DFT results

r2SCAN+rVV10 gives TiGeO$_4$ in P$\bar{4}$2$_1$m a total magnetic moment per formula unit of 0.00 μB.
r2SCAN+U gives AgFeBr$_4$ in P$\bar{4}$2c a total magnetic moment of 0.00 μB/formula unit.
r2SCAN predicts that Ta$_3$Mo$_4$Re$_2$Fe in P4/mmm has a magnetic moment per formula unit of 3.2 μB.
r2SCAN gives La$_{17}$CrSn$_6$O$_{36}$ in P1 (remark: the magnetic order is undecided) a magnetic moment of 3.0 μB per formula unit.
r2SCAN+rVV10 predicts that CdZn2Te3 in Imm2 has a magnetic moment of 0.00 μB per formula unit.
r2SCAN gives BaAgAuSb$_2$ in P4/nmm a net magnetic moment of 0.00 μB per formula unit.
r2SCAN predicts that PtFeCo$_3$Ni$_3$ in P4mm (remark: another spin order may be lower) has a total spin moment of 11.07 μB/formula unit.
r2SCAN+U+rVV10 predicts that Fe$_2$SnBr$_8$ in C2/m has a total magnetic moment per formula unit of 0.00 μB.